* Hf4ZrS10 (P-3m1), Ta substituting for Hf (site 2 of 2), 1 in 12: rVV10 (remark: doubtful: the moment doesn't fit the electron count, so bands are partly filled on this k-mesh) total spin moment ms of the cell 0.604 μ_B, largest atomic spin magnetic moment 0.207 μ_B
* Li2HfF6 (P-31m), Li vacancy, in the growth that favours it most: r2SCAN with HSE06 band edges formation energy in the +1 charge state with the Fermi level at the valence band maximum 2.06 eV, formation energy in the 0 charge state with the Fermi level at the valence band maximum 2.73 eV, formation energy in the -1 charge state with the Fermi level at the valence band maximum 4.08 eV
* LaAuAl (Imm2, #44): r2SCAN La-5d N(EF) per eV per La atom 0.85, La-4f N(EF) per eV per La atom 0.081, Au-5d N(EF) per eV per Au atom 0.052, Al-3p N(EF) per eV per Al atom 0.31
* SmGa2 (P6/mmm, #191): r2SCAN imaginary part of the interband dielectric function at 0.5 eV 8.6, imaginary part of the interband dielectric function at 0.75 eV 7.4, imaginary part of the interband dielectric function at 1 eV 8.9, imaginary part of the interband dielectric function at 1.25 eV 13, imaginary part of the interband dielectric function at 1.5 eV 19, imaginary part of the interband dielectric function at 2 eV 9.0
* trigonal HfSe2(0001)/monoclinic In2Si2O7(110) junction: r2SCAN+rVV10 interface separation energy 0.376 J/m^2, shortest interatomic distance across the interface 2.92 Å, interfacial dipole shift -0.743 eV
* NiAgCu3 (R3m, #160), (11-20) slab, 7.8 Å thick layer: PBEsol magnetic moment 0.07 μ_B/atom
* Y2FeNiAl4 (Amm2, #38): r2SCAN number of 4d electrons per yttrium atom in filled states 2.2, centre of gravity of the occupied Y 4d states with respect to the Fermi energy -2.11 eV, number of 3d electrons per iron atom in filled states 6.8, centre of gravity of the occupied Fe 3d states with respect to the Fermi energy -2.21 eV, number of 3d electrons per nickel atom in filled states 8.9, centre of gravity of the occupied Ni 3d states with respect to the Fermi energy -2.12 eV
* CaMgInZn3 (I4/mmm, #139): rMS-RPBEl (remark: doubtful: the cell and its end members may not have kept one structure) ΔE_mix vs. P4/mmm CaMg2Zn3 and P4/mmm CaIn2Zn3 -12.21 meV atom⁻¹
* KB21H18 (C2): HSE06 calculated band gap 5.42 eV
* ScCuAu4Zn2 (R-3m, #166): r2SCAN ρλ product along the least favorable axis 22.8 ×10⁻¹⁶ Ω m²
* LiAgTeCl6 (P-31c, #163): r2SCAN+rVV10 ⟨q_Bader⟩(Li) 0.91 e, ⟨q_Bader⟩(Ag) 0.68 e, ⟨q_Bader⟩(Te) 1.82 e, ⟨q_Bader⟩(Cl) -0.57 e
* CsPm(SeO4)2 (P-3, #147): r2SCAN shifted to the HSE06 gap n(E ⊥ c) at 589 nm 1.62, refractive index at 589 nm for light polarized along c 1.64
* Ruddlesden–Popper NaPrTiO4: the study of doping limits (r2SCAN, against HSE06's band edges) n-type doping limit below the CBM -0.44 eV, Fermi-level limit for hole doping, measured upward from the top of the valence band 1.65 eV
* Mg6RuZn12 (R-3): r2SCAN absorption cross section per unit volume of a small sphere in water from 400 to 700 nm 11 μm²/μm³, absorption cross section per unit volume of a small sphere in water from 700 to 1350 nm 2.7 μm²/μm³
* Zr2TiNi2Si3 (Cmc21, #36): PBEsol heat of formation -0.94 eV atom⁻¹
* ZnGa2Te2Se2 (P1, #1), T/K = 600: r2SCAN+rVV10 lattice thermal conductivity κL of an individual 100 nm crystallite along the a axis 1.8 W/(m K), κL along b in a single 100 nm grain 1.9 W/(m K), c-axis lattice thermal conductivity of a single 100 nm grain 2.3 W/(m K)
* PbSn2Te3 (Immm, #71), (1 0 0) slab, 6.7 Å thick layer: HSEsol+SOC calculated band gap 0.00 eV
* Sn3SeS2 (P-3m1, #164), negative charge carriers (e⁻): HSE06 + spin-orbit coupling thermoelectric power at 600 K and a carrier density of 1e+18 cm⁻³ -43 μV K⁻¹, thermoelectric power at 600 K and a carrier density of 1e+19 cm⁻³ -122 μV K⁻¹, thermoelectric power at 600 K and a carrier density of 1e+20 cm⁻³ -140 μV K⁻¹, thermoelectric power at 600 K and a carrier density of 1e+21 cm⁻³ -51 μV K⁻¹
* La3YFe4O12 (Pm, #6): r2SCAN+U F_vib including zero-point energy at 50 K 58 meV atom⁻¹, F_vib including zero-point energy at 100 K 56 meV atom⁻¹, F_vib including zero-point energy at 200 K 46 meV atom⁻¹, F_vib including zero-point energy at 298 K 29 meV atom⁻¹, F_vib including zero-point energy at 600 K -64 meV atom⁻¹, F_vib including zero-point energy at 1000 K -244 meV atom⁻¹
* zincblende SiGe, sheared by +2.4% between the [001] and [110] axes: PET-MAD-S 1.6 (machine-learned potential) lowest q = 0 optical phonon frequency ν_opt (minus sign if imaginary) 408.5 cm^-1, direction-averaged lattice contribution to the thermal conductivity at 300 K 128.3 W/(m K), average lattice thermal conductivity of the isotopically pure crystal at 300 K 184.9 W/(m K)
* LaYPd2 (Amm2, #38): r2SCAN (remark: metallic, and in good metals electrons carry most of the heat) electronic contribution to the thermal conductivity at 300 K (Wiedemann–Franz law) 32 W/(m K), Pugh ratio (K/G) 3.23, longitudinal wave velocity 3.82 km s⁻¹, shear sound velocity 1.79 km s⁻¹, average acoustic velocity 2.01 km s⁻¹, Debye characteristic temperature 208 K, κ_min 0.49 W/(m K)
* 4H-carborundum (P63mc, #186), F-B pair (F_C–B_C): HSE06 complex binding energy for (B_C–F_C) (q = +2) from B_C (q = -1) + F_C (q = +3) (positive means attraction) 1.59 eV, complex binding energy for (B_C–F_C) (q = 0) from B_C (q = -1) + F_C (q = +1) (positive means attraction) 0.90 eV
* SrZnAsBr (R-3m): r2SCAN+rVV10 Zn quadrupolar coupling magnitude 0.392 MHz, max. NQR freq. (Zn) 0.117 MHz, Vzz(As) -4.66 ×10²¹ V/m², electric field gradient asymmetry η at the arsenic nucleus 0.00, As quadrupolar coupling magnitude 35.0 MHz, max. NQR freq. (As) 17.5 MHz
* Y5Ir4Pd (P4/mmm, #123): r2SCAN d(log moment)/d(log volume) 13.3, bulk modulus (K) 125 GPa